r²SCAN run on La2B3Br (space group P-6m2, hexagonal) finished: unscreened Drude plasma energy = 1.71 eV, smallest eigenvalue of the unscreened plasma frequency tensor = 1.44 eV, lowest volume plasmon energy Ep = 11.18 eV, absorptance averaged over the solar spectrum in the opaque limit = 58 %, daylight transmission at 10 nm thickness = 39 %, width of the hyperbolic region = 0.00 eV
r²SCAN run on Sc3GeN (space group P4/mbm, tetragonal) finished: unscreened Drude plasma energy = 3.08 eV, lowest volume plasmon energy Ep = 15.38 eV, absorptance averaged over the solar spectrum in the opaque limit = 56 %, daylight transmission at 10 nm thickness = 41 %, width of the hyperbolic region = 0.00 eV, interband ε2 averaged over 800–2500 nm = 18
r²SCAN run on PtRh2Ge4 (space group C2/m, monoclinic) finished: unscreened Drude plasma energy = 4.24 eV, smallest eigenvalue of the unscreened plasma frequency tensor = 3.02 eV, lowest volume plasmon energy Ep = 19.73 eV, absorptance averaged over the solar spectrum in the opaque limit = 47 %, daylight transmission at 10 nm thickness = 24 %, width of the hyperbolic region = 0.00 eV
r²SCAN run on BiAu2Ag (space group P4/mmm, tetragonal) finished: unscreened Drude plasma energy = 7.26 eV, smallest eigenvalue of the unscreened plasma frequency tensor = 6.99 eV, lowest volume plasmon energy Ep = 10.62 eV, plasmonic FOM (−Re ε/Im ε) at 633 nm = 0.45, absorptance averaged over the solar spectrum in the opaque limit = 28 %, daylight transmission at 10 nm thickness = 22 %
r2SCAN+rVV10 run on Ir2InTe3 (space group P-3m1, trigonal) finished: unscreened Drude plasma energy = 3.23 eV, smallest eigenvalue of the unscreened plasma frequency tensor = 2.55 eV, lowest volume plasmon energy Ep = 19.06 eV, absorptance averaged over the solar spectrum in the opaque limit = 47 %, daylight transmission at 10 nm thickness = 27 %, width of the hyperbolic region = 0.00 eV
r²SCAN run on Y2Pt3ZnSi4 (space group P-4m2) finished: unscreened Drude plasma energy = 4.97 eV, smallest eigenvalue of the unscreened plasma frequency tensor = 3.13 eV, lowest volume plasmon energy Ep = 17.56 eV, absorptance averaged over the solar spectrum in the opaque limit = 44 %, daylight transmission at 10 nm thickness = 37 %, width of the hyperbolic region = 0.00 eV
r²SCAN run on Sn5PdLa (space group P4/mmm, tetragonal) finished: unscreened Drude plasma energy = 5.12 eV, smallest eigenvalue of the unscreened plasma frequency tensor = 5.00 eV, lowest volume plasmon energy Ep = 13.36 eV, plasmonic FOM (−Re ε/Im ε) at 633 nm = 0.59, absorptance averaged over the solar spectrum in the opaque limit = 28 %, daylight transmission at 10 nm thickness = 18 %
r²SCAN run on La4Ni (space group I4/m) finished: unscreened Drude plasma energy = 2.73 eV, smallest eigenvalue of the unscreened plasma frequency tensor = 2.68 eV, lowest volume plasmon energy Ep = 9.85 eV, plasmonic FOM (−Re ε/Im ε) at 633 nm = 0.31, absorptance averaged over the solar spectrum in the opaque limit = 36 %, daylight transmission at 10 nm thickness = 20 %
r²SCAN run on RuLa2Ca (space group C2/m, monoclinic) finished: unscreened Drude plasma energy = 1.82 eV, smallest eigenvalue of the unscreened plasma frequency tensor = 1.66 eV, absorptance averaged over the solar spectrum in the opaque limit = 44 %, daylight transmission at 10 nm thickness = 25 %, width of the hyperbolic region = 0.00 eV
r²SCAN run on ZnCoGe (space group P4/nmm, tetragonal) finished: unscreened Drude plasma energy = 4.84 eV, smallest eigenvalue of the unscreened plasma frequency tensor = 4.77 eV, lowest volume plasmon energy Ep = 16.66 eV, absorptance averaged over the solar spectrum in the opaque limit = 47 %, daylight transmission at 10 nm thickness = 32 %, width of the hyperbolic region = 0.00 eV
r²SCAN run on Sn3Pd12Ca (space group P4/mmm, tetragonal) finished: unscreened Drude plasma energy = 2.61 eV, smallest eigenvalue of the unscreened plasma frequency tensor = 2.27 eV, plasmonic FOM (−Re ε/Im ε) at 633 nm = 0.25, absorptance averaged over the solar spectrum in the opaque limit = 37 %, daylight transmission at 10 nm thickness = 18 %, width of the hyperbolic region = 0.00 eV
r²SCAN run on SnMnFe2 (space group I4mm, tetragonal) finished: unscreened Drude plasma energy = 1.71 eV, smallest eigenvalue of the unscreened plasma frequency tensor = 1.60 eV, lowest volume plasmon energy Ep = 16.26 eV, absorptance averaged over the solar spectrum in the opaque limit = 44 %, daylight transmission at 10 nm thickness = 21 %, width of the hyperbolic region = 0.00 eV
r²SCAN run on Al5CuPtSr (space group Imm2, orthorhombic) finished: unscreened Drude plasma energy = 5.03 eV, smallest eigenvalue of the unscreened plasma frequency tensor = 4.64 eV, lowest volume plasmon energy Ep = 14.45 eV, absorptance averaged over the solar spectrum in the opaque limit = 39 %, daylight transmission at 10 nm thickness = 18 %, width of the hyperbolic region = 0.00 eV
r²SCAN run on CaY4Au5 (space group P4/mmm) finished: unscreened Drude plasma energy = 4.91 eV, smallest eigenvalue of the unscreened plasma frequency tensor = 4.25 eV, lowest volume plasmon energy Ep = 11.05 eV, plasmonic FOM (−Re ε/Im ε) at 633 nm = 0.90, absorptance averaged over the solar spectrum in the opaque limit = 36 %, daylight transmission at 10 nm thickness = 58 %
r²SCAN run on Ta3Mn4Al (space group P4/mmm) finished: unscreened Drude plasma energy = 3.57 eV, smallest eigenvalue of the unscreened plasma frequency tensor = 1.67 eV, lowest volume plasmon energy Ep = 20.70 eV, absorptance averaged over the solar spectrum in the opaque limit = 43 %, daylight transmission at 10 nm thickness = 17 %, width of the hyperbolic region = 0.00 eV
r²SCAN run on InPd4Sr2Ge3 (space group P-4m2, tetragonal) finished: unscreened Drude plasma energy = 4.68 eV, smallest eigenvalue of the unscreened plasma frequency tensor = 3.49 eV, lowest volume plasmon energy Ep = 12.63 eV, plasmonic FOM (−Re ε/Im ε) at 633 nm = 1.1, absorptance averaged over the solar spectrum in the opaque limit = 32 %, daylight transmission at 10 nm thickness = 42 %
r²SCAN run on NiVZr2 (space group P4/mmm, tetragonal) finished: unscreened Drude plasma energy = 3.09 eV, smallest eigenvalue of the unscreened plasma frequency tensor = 2.81 eV, lowest volume plasmon energy Ep = 11.13 eV, plasmonic FOM (−Re ε/Im ε) at 633 nm = 0.08, absorptance averaged over the solar spectrum in the opaque limit = 42 %, daylight transmission at 10 nm thickness = 24 %
r²SCAN run on GaBa3Sb2O9 (space group P-3m1, trigonal) finished: unscreened Drude plasma energy = 2.90 eV, smallest eigenvalue of the unscreened plasma frequency tensor = 1.85 eV, lowest volume plasmon energy Ep = 1.55 eV, onset of interband transitions = 4.55 eV, extent of the optically clear region above the plasmon energy = 3.01 eV, absorptance averaged over the solar spectrum in the opaque limit = 68 %
r²SCAN run on In2AuZr (space group P4/mmm, tetragonal) finished: unscreened Drude plasma energy = 4.63 eV, smallest eigenvalue of the unscreened plasma frequency tensor = 4.47 eV, lowest volume plasmon energy Ep = 12.80 eV, absorptance averaged over the solar spectrum in the opaque limit = 46 %, daylight transmission at 10 nm thickness = 19 %, width of the hyperbolic region = 0.00 eV
r²SCAN run on ZnPd4Y5 (space group P4/mmm, tetragonal) finished: unscreened Drude plasma energy = 5.04 eV, smallest eigenvalue of the unscreened plasma frequency tensor = 4.67 eV, lowest volume plasmon energy Ep = 11.29 eV, plasmonic FOM (−Re ε/Im ε) at 633 nm = 0.61, absorptance averaged over the solar spectrum in the opaque limit = 40 %, daylight transmission at 10 nm thickness = 48 %
r²SCAN run on PdTiP (space group P-62m, hexagonal) finished: unscreened Drude plasma energy = 2.38 eV, smallest eigenvalue of the unscreened plasma frequency tensor = 1.96 eV, lowest volume plasmon energy Ep = 18.41 eV, absorptance averaged over the solar spectrum in the opaque limit = 49 %, daylight transmission at 10 nm thickness = 22 %, width of the hyperbolic region = 0.00 eV
r²SCAN run on ZnHf4PN2 (space group P-6m2, hexagonal) finished: unscreened Drude plasma energy = 3.36 eV, smallest eigenvalue of the unscreened plasma frequency tensor = 2.74 eV, lowest volume plasmon energy Ep = 17.79 eV, absorptance averaged over the solar spectrum in the opaque limit = 44 %, daylight transmission at 10 nm thickness = 25 %, width of the hyperbolic region = 0.00 eV
r²SCAN run on GaNi3Mg2 (space group R-3m, rhombohedral) finished: unscreened Drude plasma energy = 3.84 eV, smallest eigenvalue of the unscreened plasma frequency tensor = 3.19 eV, lowest volume plasmon energy Ep = 14.11 eV, plasmonic FOM (−Re ε/Im ε) at 633 nm = 0.73, absorptance averaged over the solar spectrum in the opaque limit = 35 %, daylight transmission at 10 nm thickness = 32 %
r²SCAN run on GaCo2Mg (space group P4/mmm, tetragonal) finished: unscreened Drude plasma energy = 3.71 eV, lowest volume plasmon energy Ep = 16.11 eV, absorptance averaged over the solar spectrum in the opaque limit = 46 %, daylight transmission at 10 nm thickness = 23 %, interband ε2 averaged over 800–2500 nm = 23
r²SCAN run on Cu4Pd15Sc (space group P4/mmm, tetragonal) finished: unscreened Drude plasma energy = 4.45 eV, smallest eigenvalue of the unscreened plasma frequency tensor = 3.98 eV, lowest volume plasmon energy Ep = 8.02 eV, plasmonic FOM (−Re ε/Im ε) at 633 nm = 0.50, absorptance averaged over the solar spectrum in the opaque limit = 30 %, daylight transmission at 10 nm thickness = 24 %
r²SCAN run on MgHfZn11 (space group C2/m) finished: unscreened Drude plasma energy = 5.11 eV, smallest eigenvalue of the unscreened plasma frequency tensor = 4.68 eV, lowest volume plasmon energy Ep = 12.85 eV, absorptance averaged over the solar spectrum in the opaque limit = 35 %, daylight transmission at 10 nm thickness = 10 %, width of the hyperbolic region = 0.00 eV
r²SCAN run on SrPd2Ga3 (space group Cmcm) finished: unscreened Drude plasma energy = 4.21 eV, smallest eigenvalue of the unscreened plasma frequency tensor = 3.56 eV, lowest volume plasmon energy Ep = 12.88 eV, plasmonic FOM (−Re ε/Im ε) at 633 nm = 0.04, absorptance averaged over the solar spectrum in the opaque limit = 41 %, daylight transmission at 10 nm thickness = 26 %
r2SCAN+rVV10 run on InPd3Sr2Sb4 (space group P-4m2, tetragonal) finished: unscreened Drude plasma energy = 3.27 eV, smallest eigenvalue of the unscreened plasma frequency tensor = 2.11 eV, lowest volume plasmon energy Ep = 12.79 eV, absorptance averaged over the solar spectrum in the opaque limit = 50 %, daylight transmission at 10 nm thickness = 36 %, width of the hyperbolic region = 0.00 eV
r²SCAN run on Sr4Ge5Si2 (space group P2/m, monoclinic) finished: unscreened Drude plasma energy = 3.04 eV, smallest eigenvalue of the unscreened plasma frequency tensor = 2.74 eV, lowest volume plasmon energy Ep = 12.91 eV, absorptance averaged over the solar spectrum in the opaque limit = 50 %, daylight transmission at 10 nm thickness = 31 %, width of the hyperbolic region = 0.00 eV
r²SCAN run on Zn4MgCa5 (space group P4/mmm, tetragonal) finished: unscreened Drude plasma energy = 5.65 eV, lowest volume plasmon energy Ep = 11.33 eV, plasmonic FOM (−Re ε/Im ε) at 633 nm = 0.61, absorptance averaged over the solar spectrum in the opaque limit = 30 %, daylight transmission at 10 nm thickness = 40 %, width of the hyperbolic region = 0.00 eV
r²SCAN run on SnLa4 (space group Imma, orthorhombic) finished: unscreened Drude plasma energy = 2.51 eV, smallest eigenvalue of the unscreened plasma frequency tensor = 2.07 eV, lowest volume plasmon energy Ep = 10.02 eV, plasmonic FOM (−Re ε/Im ε) at 633 nm = 0.35, absorptance averaged over the solar spectrum in the opaque limit = 35 %, daylight transmission at 10 nm thickness = 22 %
r²SCAN run on Au6Cu2Pd (space group C2/m, monoclinic) finished: unscreened Drude plasma energy = 7.16 eV, smallest eigenvalue of the unscreened plasma frequency tensor = 6.67 eV, plasmonic FOM (−Re ε/Im ε) at 633 nm = 0.75, absorptance averaged over the solar spectrum in the opaque limit = 28 %, daylight transmission at 10 nm thickness = 36 %, width of the hyperbolic region = 0.00 eV